When SrMg4Ga4 [P42/nmc] is calculated with r2SCAN, the real part of the relative permittivity at 633 nm is -6.4 and the ε″(633 nm) is 36.
We ran r²SCAN+rVV10 on BaCa₂P₂ [P3̄m1] and found that its distance to the convex hull is 0.0 meV per atom, its E_coh is 4.11 eV per atom and its calculated density is 3.04 g cm⁻³.
When GeSi7 [I-42m] (+2% biaxial strain in the (001) plane) is calculated with revTPSS, the energy relative to the unstrained structure is 5.824 meV per atom and the direction-averaged in-plane stress σ_ip (positive for tension) is 3.132 GPa.
When YMg2Pd9 [R-3m] is calculated with r2SCAN, the partial DOS of Y 4d states at E_F per eV and Y atom is 0.43 and the partial DOS of Pd 4d states at E_F per eV and Pd atom is 0.78.
We ran r²SCAN+U+rVV10 on BaCu₂MnBr₈ [C2/m] and found that its opposite-spin valence band edge below the VBM is 0.10 eV and its conduction band edge splitting ΔE_c between spin channels is 3.50 eV.
We ran PBE0 on the nitrogen-lutetium pair (N_O–Lu_Hf) in m-hafnium dioxide (remark: the host may rearrange around Lu_Hf–N_O(+2); the host may rearrange around Lu_Hf–N_O(+1)) and found that its charge-state transition level (2+/1+) referenced to the VBM is 2.01 eV.
We ran r²SCAN+rVV10 on the (011̄8) surface plane of PbSnTe₂ [R3m] (top layer Te, then Pb and, on the other side, top layer Sn, then Te) and found that its surface energy averaged over both terminations is 0.36 J/m² and its mean tensile surface stress averaged over in-plane directions is 0.2 N/m.
We ran r²SCAN+rVV10 on C₃H₆Cl₄CuN₂O [P2₁/c] and found that its electron effective mass along a direction 4° from [001] is 31 m_0.
We ran r2SCAN on NbPd₄Zn₅ [P4/mmm] and found that its lightness in the CIE L*a*b* color space is 81, its CIELAB a* is 1, its CIELAB b* (+ yellow, − blue) is 9 and its C* is 9.
When C₂H₅N₃O₃ [Cc] (at 1 GPa) is calculated with HISS, the computed E_g (direct) is 5.492 eV.
We ran HSE06 on CaPmReN₄ [P2₁/m] (remark: 4f levels left out) and found that its computed minimum direct band gap is 3.22 eV, its computed E_g^SOC is 3.03 eV and its computed minimum direct band gap with spin-orbit coupling is 3.20 eV.
We ran r2SCAN on PtF3 [R-3] and found that its net spin moment with SOC is 0.96 μB per formula unit.
We ran HSE06 on the silicon-sulfur pair (Si_In–S_P) in ZB indium(III) phosphide (remark: at or just beyond a band edge in HSE06) and found that its charge-state transition level (1+/0) referenced to the VBM is 1.35 eV and its charge-state transition level (1+/0) under the CBM is 0.00 eV.
We ran r2SCAN on the (110) surface plane of LaTiO₂N (LTON) [Pna2₁] and found that its surface energy per unit area is 1.58 J/m².
We ran PBEsol on Co2C [Pbcn] (on the lattice of Co2N) and found that its bulk modulus K is 303 GPa.
We ran PBE0, of the electrons alone, at long wavelengths on CaHf4N6 [Cmcm] and found that its birefringence magnitude is 0.227 and its index of refraction is 2.715.
We ran r²SCAN+rVV10 on Pnma ZrGe(001) on P-6m2 WC(10-11) and found that its work per unit area to separate the interface into two free surfaces is 3.47 J/m², its minimum atom–atom distance between film and substrate is 2.33 angstrom and its contact potential V_c is -0.401 eV.
We ran r²SCAN+U on a random alloy of GdV0.875Ga0.125O3 [Pnma] and found that its E_form is -3.21 eV per atom.
We ran HSE06 + spin-orbit coupling on mobile holes (h⁺) in Cu₂BeGeTe₄ [I4̄] and found that its Seebeck coefficient at 300 K and a carrier concentration of 1e+18 cm⁻³ is 407 μV/K, its Seebeck coefficient at 300 K and a carrier concentration of 1e+19 cm⁻³ is 215 μV/K, its Seebeck coefficient at 300 K and a carrier concentration of 1e+20 cm⁻³ is 88 μV/K and its Seebeck coefficient at 300 K and a carrier concentration of 1e+21 cm⁻³ is 30 μV/K.
We ran r²SCAN+U on Mn₂HfSnO₆ [R3] and found that its Pugh ratio (K/G) is 2.20, its longitudinal acoustic velocity is 6.52 km s⁻¹, its S-wave velocity V_S is 3.47 km s⁻¹, its mean acoustic wave velocity is 3.87 km s⁻¹, its θ_D is 505 K and its minimum lattice thermal conductivity is 1.4 W m⁻¹ K⁻¹.
We ran r²SCAN+U and HSE06 on ScHfWO₆ [P4₂nm] and found that its electronic part of the relative permittivity (ε_el) is 4.64, its ionic contribution to the dielectric constant is 29.9, its index of refraction is 2.16, its birefringence magnitude is 0.076, its reflectivity below the band gap is 0.134 and its electronic dipole polarizability is 14.1 Å³ per formula unit.
When MnSn₄ [Im3̄m] is calculated with r2SCAN, the average DOS within approximately ±0.2 eV of the Fermi level is 0.428 states/eV per atom, the spin polarization ratio near the Fermi energy is 21.41 %, the Hill-averaged shear modulus G_H is 26.80 GPa, the VRH Young's modulus is 68.92 GPa, the C11 is 90.69 GPa and the C12 is 35.18 GPa.
When ScFeRuCP [Cmc2₁] is calculated with r2SCAN, the volume is 12.7 Å^3/atom.
We ran r2SCAN on BaAu₆Al₂Sn₂ [P1̄] and found that its E_form is -0.40 eV per atom.
We ran r2SCAN on CuAu₄Al [Cmmm] and found that its ħω_p is 7.36 eV, its Fermi velocity v_F (rms) is 10.7 ×10⁵ m/s, its ρ_0λ product is 10.2 ×10⁻¹⁶ Ω m², its smallest intraband plasma frequency is 6.99 eV, its maximum plasma frequency is 7.65 eV and its ρ_0λ along the best axis is 9.47 ×10⁻¹⁶ Ω m².
When Sc₄IrPd₃ [P4/mmm] is calculated with r2SCAN, the reflectance trough wavelength is 420 nm and the dip reflectance is 24 %.
We ran r2SCAN on HfCuGa [P63mc] and found that its ρ × λ (worst axis) is 58.2 ×10⁻¹⁶ Ω m².
We ran r2SCAN on MnPd5Sn3 [P63/mcm] and found that its ρ × λ (worst axis) is 23.2 ×10⁻¹⁶ Ω m² and its degree of transport spin polarisation is 27 %.
When Ca₂Ni₉Ga₈ [R3̄m] is calculated with r2SCAN, the calculated density is 7.39 g cm⁻³, the energy above the convex hull of competing phases is -6 meV per atom, the E_coh is 4.06 eV per atom and the density of states at the Fermi level is 0.43 per eV per atom.
We ran r²SCAN+rVV10 on a-SiCaAlOx (Si:Ca:Al = 60:30:10) (remark: a learned potential made the glass; this method failed its lab check; its conductivities tend to be low) and found that its thermal conductivity (Allen-Feldman, 600 K) is 0.974 W m⁻¹ K⁻¹.
We ran r²SCAN+rVV10 on C₇H₇Cl₂N [P2₁/c] and found that its energy offset between the first and second valence bands is 0.00 eV.
When CaLaAlGeN₄ [P2₁] is calculated with HSE06, the net magnetization is 0.00 μB/atom.